Computed values

r2SCAN with spin–orbit coupling predicts that Sr₂SnSe₃ in No. 71 has a spin-splitting energy ΔE (VB) of 0.00 meV, a coefficient α of the SOC-induced valence-band spin splitting of 0.00 eV Å, a spin splitting of the conduction band of 0.00 meV and a spin-splitting coefficient α for conduction electrons of 0.00 eV Å.
r2SCAN with spin–orbit coupling predicts that LiTl₂AsF₆ in No. 225 has a spin-splitting energy ΔE (VB) of 0.00 meV, a coefficient α of the SOC-induced valence-band spin splitting of 0.00 eV Å, a spin splitting of the conduction band of 0.00 meV and a spin-splitting coefficient α for conduction electrons of 0.00 eV Å.